DFT results

DyPSe3S (P-1, no. 2), hydrogen in an interstitial position, in the growth that favours it most by r2SCAN+rVV10 with HSE06 band edges (remark: further charges may be stable) → E_form at the VBM (q = +1) 0.11 eV, E_form at the VBM (q = 0) 1.71 eV, E_form at the VBM (q = -1) 3.19 eV
CaTiSiO5 (C2/c), Si vacancy, in the growth that favours it most by r2SCAN with HSE06 band edges (remark: further charges may be stable) → E_form at the VBM (q = -2) 9.45 eV, E_form at the VBM (q = -3) 11.81 eV, E_form at the VBM (q = -4) 13.78 eV
bismoclite (bismuthyl chloride), nitrogen replacing oxygen, in the growth that favours it most by r2SCAN+rVV10 with HSE06 band edges → E_form at the VBM (q = +2) 0.56 eV, E_form at the VBM (q = 0) 3.04 eV, E_form at the VBM (q = -1) 3.99 eV
gold niobium telluride (Au3NbTe4) (P-43m, no. 215), native niobium interstitial, in the growth that favours it most by r2SCAN+rVV10 with HSE06 band edges → E_form at the VBM (q = +3) 2.40 eV, E_form at the VBM (q = +2) 2.30 eV, E_form at the VBM (q = +1) 2.48 eV, E_form at the VBM (q = 0) 3.42 eV, E_form at the VBM (q = -1) 4.53 eV